According to r²SCAN+rVV10, Sc3AsSe3 [I4132] has a volume of the conventional unit cell (56 atoms) of 1284 Å³ and a volume per atom of 22.92 Å³.
At the r2SCAN level, V2SrO6 [C2/c] shows a unit cell volume (Z = 4) of 635.8 Å³ and a volume per atom of 17.66 Å³.
At the OFR2 level, AlHfAu2 [Fm-3m] shows a unit cell volume of 279.4 Å³ and a number of formula units Z of 4.
According to r2SCAN, IrMgSrO6 [P312] has a cell volume V of 124.5 Å³ and a number of formula units Z of 1.
At the PBEsol level, Fe3Ca2Ba2HgO8 [P4/mmm] shows a volume of the unit cell (16 atoms) of 228.3 Å³.
At the r2SCAN level, NiMo2Ta [R-3m] shows a cell volume V (hexagonal axes) of 182.8 Å³ and a number of atoms in the cell of 12.
According to PET-MAD-S 1.6 (machine-learned potential), alpha-GeTe [R3m] has a volume of the unit cell (hexagonal axes, Z = 3) of 167.1 Å³ and a volume per atom of 27.85 Å³.
According to r²SCAN+D3(BJ), BiNaS2 [R-3m] has a cell volume (hexagonal axes) of 280.2 Å³ and a number of atoms in the cell of 12.
According to r2SCAN, Rh2Mg4Te7 [P63/mmc] has a volume of the unit cell (26 atoms) of 643.0 Å³.
At the r²SCAN+rVV10 level, HfRu2Te6 [Pnma] shows a unit cell volume of 886.0 Å³ and a number of atoms in the cell of 36.
At the PBEsol level, fcc Ca shows a conventional cell volume (4 atoms) of 162.3 Å³.
According to r²SCAN+rVV10, Li2B4O7 [I41cd] has a conventional cell volume of 905.8 Å³, a number of formula units Z of 8 and a volume per atom of 8.710 Å³.
At the r2SCAN level, SnCeSrBaO6 [Pmmm] shows a unit cell volume (10 atoms) of 155.2 Å³ and a volume per atom of 15.52 Å³.
According to r²SCAN+U, Cu2PbCaF8 [P4/mcc] has a unit cell volume (24 atoms) of 325.4 Å³.
At the GFN1-xTB (tight binding) level, Ga3YO6 [R3] shows a volume of the unit cell (hexagonal axes) of 296.6 Å³ and a number of formula units Z of 3.
At the r2SCAN level, AlBeScC2 [P3m1] shows a conventional cell volume of 51.70 Å³ and a number of formula units Z of 1.
At the LDA level, Sn2C [Fm-3m] shows a volume of the conventional unit cell (Z = 4) of 239.0 Å³ and a volume per atom of 19.92 Å³.
At the HSE06 level, TaRb2Br6 [Fm-3m] shows a unit-cell volume (Z = 4) of 1238 Å³.
At the r2SCAN level, Al3Fe14Dy2 [R3m] shows a conventional cell volume (hexagonal axes) of 805.4 Å³ and a number of atoms in the cell of 57.
At the PET-OMAD-S (machine-learned potential) level, TiSnLaKO6 [F-43m] shows a conventional cell volume (40 atoms) of 502.5 Å³.
At the r²SCAN+U level, Ta4Cr2O13 [C2/m] shows a unit cell volume (Z = 2) of 494.8 Å³.
At the PET-OMat-S (machine-learned potential) level, Ru2Ni4CoGe4 [P3m1] shows a unit-cell volume of 145.0 Å³ and a number of formula units Z of 1.
At the PET-OMat-S (machine-learned potential) level, AuNi4Lu [F-43m] shows a unit cell volume (24 atoms) of 329.0 Å³ and a volume per atom of 13.71 Å³.
According to r2SCAN, RbNa2Au3BiSb [R3m] has a unit-cell volume (hexagonal axes, Z = 3) of 665.9 Å³.
At the PBEsol level, Ti2GeAs3 [P-4m2] shows a cell volume V of 97.70 Å³, a number of atoms in the cell of 6 and a volume per atom of 16.28 Å³.
According to r2SCAN, TiZr4YGe4 [P4/m] has a cell volume (10 atoms) of 196.5 Å³.
At the r2SCAN level, Cu4CaP2 [Cmmm] shows a cell volume (Z = 2) of 200.6 Å³.
At the r2SCAN level, AuYSi [P-6m2] shows a unit cell volume of 62.34 Å³ and a number of formula units Z of 1.
According to r²SCAN+rVV10, BeGe2F6 [C2] has a unit cell volume of 257.4 Å³, a number of atoms in the cell of 18 and a volume per atom of 14.30 Å³.
According to r²SCAN+rVV10, ZrMo2Se4Te2 [P3m1] has a cell volume of 211.7 Å³, a number of formula units Z of 1 and a volume per atom of 23.53 Å³.
At the HSE06 level, YbHBr [P4/nmm] shows a unit cell volume of 129.2 Å³ and a number of atoms in the cell of 6.
At the PBEsol level, rock-salt GeS [Fm-3m] shows a unit cell volume (Z = 4) of 156.1 Å³.